Simulation summary

Crystal	Symmetry	Method	Result
Sc4Rh2PdCu	R-3m	DFT (r2SCAN)	interband ε2 (3 eV) 7.2; interband ε2 (5 eV) 14
AuCu3-type ScGa3	-	DFT (r2SCAN)	interband ε2 (0.5 eV) 26; interband ε2 (0.75 eV) 12; interband ε2 (1 eV) 13; interband ε2 (1.25 eV) 28; interband ε2 (1.5 eV) 45; interband ε2 (2 eV) 38
SrCaSi2	Pmc21	DFT (r2SCAN)	interband ε2 (3 eV) 14; interband ε2 (5 eV) 6.8
La3 Ni2 Pt1 Zn3	P-62m	DFT (r2SCAN)	interband ε2 (0.5 eV) 101; interband ε2 (0.75 eV) 55; interband ε2 (1 eV) 35; interband ε2 (1.25 eV) 32; interband ε2 (1.5 eV) 25; interband ε2 (2 eV) 16
Au2 Mg3 Sn1	P4/mmm	DFT (r2SCAN)	interband ε2 (0.5 eV) 91; interband ε2 (0.75 eV) 38; interband ε2 (1 eV) 26; interband ε2 (1.25 eV) 35; interband ε2 (1.5 eV) 25; interband ε2 (2 eV) 9.6
V5Ru4Ir	P4/mmm	DFT (r2SCAN)	interband ε2 (3 eV) 34; interband ε2 (5 eV) 12
Cu2 Ga1 Pt3	Cmmm	DFT (r2SCAN)	interband ε2 (3 eV) 13; interband ε2 (5 eV) 6.1
Ca2 Ga1 P3 Pd7	I-4m2	DFT (r2SCAN)	interband ε2 (0.5 eV) 29; interband ε2 (0.75 eV) 30; interband ε2 (1 eV) 39; interband ε2 (1.25 eV) 30; interband ε2 (1.5 eV) 23; interband ε2 (2 eV) 16
Bi1 Pt9 Y2	P4/mmm	DFT (r2SCAN)	interband ε2 (3 eV) 23; interband ε2 (5 eV) 11
MgRhPd2B	P4/mmm	DFT (r2SCAN)	interband ε2 (0.5 eV) 30; interband ε2 (0.75 eV) 34; interband ε2 (1 eV) 39; interband ε2 (1.25 eV) 38; interband ε2 (1.5 eV) 34; interband ε2 (2 eV) 35
Th4Sb2AsP	P2/m	r2SCAN+rVV10	interband ε2 (0.5 eV) 66; interband ε2 (0.75 eV) 22; interband ε2 (1 eV) 30; interband ε2 (1.25 eV) 15; interband ε2 (1.5 eV) 8.3; interband ε2 (2 eV) 6.0
C1 Cr2 La1 Si2	P4/mmm	DFT (r2SCAN)	interband ε2 (0.5 eV) 47; interband ε2 (0.75 eV) 38; interband ε2 (1 eV) 31; interband ε2 (1.25 eV) 27; interband ε2 (1.5 eV) 23; interband ε2 (2 eV) 18